| Formula | Symmetry | Theory | Te 5s orbital occupancy per atom | Occupied Te 5s band center relative to the Fermi level [eV] | Te 5p orbital occupancy per atom | Occupied Te 5p band center relative to the Fermi level [eV] | S 3p orbital occupancy per atom | Occupied S 3p band center relative to the Fermi level [eV] |
|---|---|---|---|---|---|---|---|---|
| Sc6GaTe3S2 | C2/m | r²SCAN | 1.7 | -12.43 | 4.7 | -4.02 | 4.8 | -5.43 |